Computed values

[r2SCAN meta-GGA] BiSnTaO₆ (No. 163): nearest neighbours (Ta–O) = 1.99 Å, nearest neighbours (Sn–O) = 2.06 Å, nearest neighbours (Bi–O) = 2.40 Å
[r2SCAN+rVV10] Rb₃KCu₂Sb₂ (No. 6): nearest neighbours (Cu–Sb) = 2.49 Å, nearest neighbours (Rb–Cu) = 3.59 Å, nearest neighbours (Rb–K) = 3.59 Å
[r2SCAN meta-GGA] SrMg₅Zn₂ (No. 71): nearest neighbours (Mg–Zn) = 2.76 Å, nearest neighbours (Sr–Zn) = 3.36 Å
[r2SCAN+U+rVV10] Rb2WI6 (I4/m): nearest neighbours (W–I) = 2.76 Å, nearest neighbours (Rb–I) = 3.75 Å
[r2SCAN+rVV10] Mg2InBi (P21/m): nearest neighbours (Mg–Bi) = 3.08 Å, nearest neighbours (Mg–In) = 3.10 Å
[r2SCAN meta-GGA] Sc₂Fe₃Co (No. 194): nearest neighbours (Fe–Co) = 2.48 Å, nearest neighbours (Sc–Fe) = 2.90 Å
[r2SCAN meta-GGA] YCo₄B₄ (No. 137): nearest neighbours (B–B) = 1.76 Å, nearest neighbours (Co–B) = 2.04 Å, nearest neighbours (Y–Co) = 2.82 Å
[r2SCAN+rVV10] NiVSe₄ (No. 8): nearest neighbours (Ni–Se) = 2.39 Å, nearest neighbours (V–Se) = 2.46 Å